Calculated properties

crystal & space group & method & remark & result \\
\hline
BeAg2GeSe4 & Ama2, orthorhombic & DFT (r2SCAN) & - & unit cell volume (32 atoms) 750.9 Å³ \\
CoRh & P4/mmm, tetragonal & DFT (r2SCAN) & - & unit cell volume 25.48 Å³; number of atoms in the cell 2 \\
CsCl-type TmAu & Pm-3m, cubic & DFT (PBE) & - & cell volume 44.82 Å³; number of formula units Z 1 \\
Ti3Cu2Al & P4/mmm & DFT (r2SCAN) & - & unit-cell volume 88.29 Å³; number of formula units Z 1 \\
ordered In0.5Al0.5Sb & P-4m2, tetragonal & mBEEF & - & unit cell volume 128.2 Å³; number of atoms in the cell 4; volume per atom 32.05 Å³ \\
Ni3In2Ge & P6/mmm & AM05 & - & volume of the unit cell 94.78 Å³; number of atoms in the cell 6 \\
rhombohedral bismuth & R-3m, rhombohedral & DFT (PBE) & - & unit-cell volume (hexagonal axes) 220.9 Å³; number of atoms in the cell 6 \\
ordered Al0.5In0.5As & P4/mmm, tetragonal & SevenNet-l3i5 (machine-learned potential) & - & cell volume (4 atoms) 87.47 Å³; volume per atom 21.87 Å³ \\
Rb2YTe2F & Cmmm, orthorhombic & PET-MAD-S 1.6 (machine-learned potential) & - & cell volume 400.4 Å³; number of formula units Z 2; volume per atom 33.37 Å³ \\
CuAgAl2C2O2Cl8 & P1, triclinic & PET-OMat-S+D3(BJ) (machine-learned potential) & - & unit cell volume 379.7 Å³; number of atoms in the cell 16; volume per atom 23.73 Å³ \\
Mo3Fe3Ge2 & Pmmm & SevenNet-0 (machine-learned potential) & doubtful: it relaxed to a cell whose proportions differ from the given one's by over 8% & cell volume (Z = 1) 110.8 Å³; volume per atom 13.85 Å³ \\
AuGaTe2 & I-42d, tetragonal & hybrid DFT (HSE06) & - & volume of the unit cell (16 atoms) 479.0 Å³ \\
FeCoNiCu & Pmmm, orthorhombic & DFT (r2SCAN) & - & conventional cell volume (Z = 1) 44.64 Å³; volume per atom 11.16 Å³ \\
VWAl & Cmcm, orthorhombic & DFT (r2SCAN) & - & cell volume 174.0 Å³; number of formula units Z 4 \\
ordered SrBr0.5Cl1.5 & P-4m2, tetragonal & DFT-LDA & - & volume of the unit cell 164.4 Å³; number of atoms in the cell 6; volume per atom 27.40 Å³ \\
Mn2Te2Se & Cmcm, orthorhombic & r2SCAN+rVV10 & - & unit-cell volume (Z = 4) 489.2 Å³; volume per atom 24.46 Å³ \\
TiTaMo2 & Cmcm, orthorhombic & SevenNet-0 (machine-learned potential) & - & unit-cell volume 263.3 Å³; number of atoms in the cell 16; volume per atom 16.46 Å³ \\
BaPt & Pm-3m, cubic & r2SCAN+rVV10 & - & conventional cell volume 54.68 Å³; number of atoms in the cell 2 \\
gallium nitride & R3m, rhombohedral & DFT (r2SCAN) & - & cell volume V (hexagonal axes, Z = 15) 343.0 Å³ \\
ordered Sn0.25Ge0.25Si0.5O2 & Immm, orthorhombic & DFT (PBEsol) & - & unit cell volume 223.4 Å³; number of atoms in the cell 24 \\
Bi2RuLaO6 & R3, rhombohedral & DFT (PBEsol) & - & cell volume V (hexagonal axes, Z = 3) 444.1 Å³; volume per atom 14.80 Å³ \\
CsCd2BO3Cl2 & R32, rhombohedral & mBEEF & - & unit cell volume (hexagonal axes) 742.5 Å³; number of atoms in the cell 27 \\
Hg5In5Sb6Te4 & P-4m2, tetragonal & DFT (PBE) & - & unit-cell volume (20 atoms) 732.0 Å³ \\
CaZnCN & P4/nmm, tetragonal & MACE-MPA-0 (machine-learned potential) & - & cell volume V 100.2 Å³; number of formula units Z 2 \\